Sc8SiAs3Te4 [R-3m]; r²SCAN; electronic density of states at the Fermi level N(EF): 0.42 per eV per atom
cesium gallium tin telluride (CsGaSnTe3) [Cmcm]; r²SCAN+rVV10; electronic density of states at the Fermi level N(EF): 0.056 per eV per atom
YRu2Zn2B [P4/mmm]; r²SCAN; electronic density of states at the Fermi level N(EF): 0.45 per eV per atom
ScNbFe2 [P4/mmm]; r²SCAN; electronic density of states at the Fermi level N(EF): 0.32 per eV per atom
ordered Mg0.5Zn0.5Cu2Al [P4/mmm]; r²SCAN; electronic density of states at the Fermi level N(EF): 0.19 per eV per atom
intermetallic ZrAg2 [I4/mmm]; r²SCAN; electronic density of states at the Fermi level N(EF): 0.29 per eV per atom
scandium nickel iridium boride (ScNi2IrB) [P4/mmm]; r²SCAN; electronic density of states at the Fermi level N(EF): 0.41 per eV per atom
intermetallic YHf [P-6m2]; r²SCAN; electronic density of states at the Fermi level N(EF): 1.33 per eV per atom